Within r2SCAN, sodium ytterbium fluoride (NaYbF4) (P1) is found to have a per-atom electron population of the occupied Yb(5d) states of 0.9, an occupied Yb 5d band center relative to the valence band maximum of -3.69 eV, a per-atom electron population of the occupied Yb(4f) states of 13, an occupied Yb 4f band center relative to the valence band maximum of -1.11 eV, a per-atom electron population of the occupied F(2p) states of 5.6 and an occupied F 2p band center relative to the valence band maximum of -2.72 eV.

Within r2SCAN, intermetallic Mg6NiCu5 (Immm) is found to have a per-atom electron population of the occupied Ni(3d) states of 9.1, an occupied Ni 3d band center relative to the Fermi level of -1.44 eV, a per-atom electron population of the occupied Cu(3d) states of 9.9 and an occupied Cu 3d band center relative to the Fermi level of -3.19 eV.

intermetallic CaLa2Pd2 (P4/mbm) was studied in r2SCAN, where its per-atom electron population of the occupied La(5d) states equals 2.2, its occupied La 5d band center relative to the Fermi level equals -1.90 eV, its per-atom electron population of the occupied La(4f) states equals 0.1, its occupied La 4f band center relative to the Fermi level equals -2.03 eV, its per-atom electron population of the occupied Pd(4d) states equals 9.3 and its occupied Pd 4d band center relative to the Fermi level equals -3.31 eV.

Nb2Cr2C3 (C2/m) was studied in r2SCAN, where its per-atom electron population of the occupied Nb(4d) states equals 4.0, its per-atom electron population of the occupied Cr(3d) states equals 5.0, its occupied Cr 3d band center relative to the Fermi level equals -2.85 eV, its per-atom electron population of the occupied C(2p) states equals 3.2 and its occupied C 2p band center relative to the Fermi level equals -4.73 eV.

La3Ti2O7 (Fmmm) was studied in r²SCAN+U, where its per-atom electron population of the occupied O(2p) states equals 4.9 and its occupied O 2p band center relative to the Fermi level equals -6.10 eV.

Within r²SCAN+rVV10, Y8InSb3Te4 (R-3m) is found to have a per-atom electron population of the occupied Te(5p) states of 4.6 and an occupied Te 5p band center relative to the Fermi level of -4.22 eV.

Within r2SCAN, Sr2GaO3Cl (P4/nmm) is found to have a per-atom electron population of the occupied Ga(4s) states of 0.5, an occupied Ga 4s band center relative to the valence band maximum of -5.92 eV, a per-atom electron population of the occupied Ga(4p) states of 0.8, an occupied Ga 4p band center relative to the valence band maximum of -3.46 eV, a per-atom electron population of the occupied O(2p) states of 5.2 and an occupied O 2p band center relative to the valence band maximum of -1.87 eV.

Within r2SCAN, Ho5NiPb3 (P63/mcm) is found to have a per-atom electron population of the occupied Pb(6p) states of 3.1 and an occupied Pb 6p band center relative to the Fermi level of -2.22 eV.

intermetallic Ca2Pt3In5 (Cmc2_1) was studied in r2SCAN, where its per-atom electron population of the occupied Pt(5d) states equals 9.1, its occupied Pt 5d band center relative to the Fermi level equals -3.28 eV, its per-atom electron population of the occupied In(5s) states equals 1.2, its occupied In 5s band center relative to the Fermi level equals -5.75 eV, its per-atom electron population of the occupied In(5p) states equals 2.2 and its occupied In 5p band center relative to the Fermi level equals -3.15 eV.

Within r2SCAN, intermetallic MgNiRh2 (P4/mmm) is found to have a per-atom electron population of the occupied Ni(3d) states of 8.7, an occupied Ni 3d band center relative to the Fermi level of -2.09 eV, a per-atom electron population of the occupied Rh(4d) states of 8.6 and an occupied Rh 4d band center relative to the Fermi level of -2.35 eV.

MoCr3N (Pm-3m) was studied in r2SCAN, where its per-atom electron population of the occupied Mo(4d) states equals 5.3, its occupied Mo 4d band center relative to the Fermi level equals -2.26 eV, its per-atom electron population of the occupied Cr(3d) states equals 4.9, its occupied Cr 3d band center relative to the Fermi level equals -2.29 eV, its per-atom electron population of the occupied N(2p) states equals 4.1 and its occupied N 2p band center relative to the Fermi level equals -6.63 eV.

rubidium americium oxide (Rb2Am3O6) (C2/m) was studied in r2SCAN, where its per-atom electron population of the occupied O(2p) states equals 4.8 and its occupied O 2p band center relative to the Fermi level equals -3.78 eV.

intermetallic TaV2Pd8 (C2/m) was studied in r2SCAN, where its per-atom electron population of the occupied Ta(5d) states equals 3.7, its occupied Ta 5d band center relative to the Fermi level equals -3.26 eV, its per-atom electron population of the occupied V(3d) states equals 3.7, its occupied V 3d band center relative to the Fermi level equals -1.75 eV, its per-atom electron population of the occupied Pd(4d) states equals 9.2 and its occupied Pd 4d band center relative to the Fermi level equals -3.33 eV.

Within r2SCAN, intermetallic Fe2Al (I4_1/amd) is found to have a per-atom electron population of the occupied Fe(3d) states of 6.8, an occupied Fe 3d band center relative to the Fermi level of -2.86 eV, a per-atom electron population of the occupied Al(3p) states of 2.6 and an occupied Al 3p band center relative to the Fermi level of -4.10 eV.

LaSbS3 (Pnma) was studied in r2SCAN, where its per-atom electron population of the occupied La(5d) states equals 1.7, its per-atom electron population of the occupied La(4f) states equals 0.2, its occupied La 4f band center relative to the valence band maximum equals -1.72 eV, its per-atom electron population of the occupied Sb(5s) states equals 1.8, its occupied Sb 5s band center relative to the valence band maximum equals -8.20 eV and its per-atom electron population of the occupied Sb(5p) states equals 2.4.

rubidium manganese phosphide (RbMnP) (P4/nmm) was studied in r²SCAN+rVV10, where its per-atom electron population of the occupied Rb(4p) states equals 6.0, its occupied Rb 4p band center relative to the valence band maximum equals -12.51 eV, its per-atom electron population of the occupied Mn(3d) states equals 5.5, its occupied Mn 3d band center relative to the valence band maximum equals -2.86 eV, its per-atom electron population of the occupied P(3p) states equals 4.6 and its occupied P 3p band center relative to the valence band maximum equals -2.46 eV.